First-principles data

the barium strontium nickel silicide BaSrNi<sub>4</sub>Si<sub>2</sub> (P-6m2) was studied in DFT-r2SCAN, where its plasma energy ħω_p equals 5.14 eV, its RMS Fermi velocity equals 5.61 ×10⁵ m/s, its ρλ equals 11.3 ×10⁻¹⁶ Ω m², its ħω_p,min equals 0.72 eV, its ħω_p (max) equals 6.28 eV and its resistivity scaling figure of merit ρλ for the best axis equals 7.62 ×10⁻¹⁶ Ω m².